Calculated properties

When Cd3BeSe3Te (P3m1) is calculated with PBEsol+D3(BJ), the unit cell volume is 205.2 Å³ and the number of formula units Z is 1.

We ran PBEsol on the barium strontium gallium silicide BaSrGa2Si2 (Pmm2) and found that its unit cell volume is 147.4 Å³, its number of formula units Z is 1 and its volume per atom is 24.57 Å³.

When BaCu2InSe2S2 (Fmm2) is calculated with MACE-MPA-0 (machine-learned potential), the unit cell volume is 794.4 Å³ and the number of formula units Z is 4.

When CuZn37PtInTe40 (Pm) is calculated with r2SCAN+rVV10, the unit cell volume is 2253 Å³ and the number of formula units Z is 1.

When the vanadium chromium carbide VCrC (P-31m) is calculated with HSE06, the unit cell volume (18 atoms) is 179.9 Å³.

We ran r2SCAN+rVV10 on SeBr3Cl (Pmn21) and found that its unit cell volume is 316.4 Å³ and its number of formula units Z is 2.

We ran PET-OMAD-S (machine-learned potential) on Cd3PSb (Pmm2) and found that its unit cell volume (Z = 1) is 130.8 Å³.

When lutetium(III) selenide (R-3c) is calculated with MACE-MPA-0+D3(BJ) (machine-learned potential), the unit cell volume (hexagonal axes, 30 atoms) is 790.2 Å³.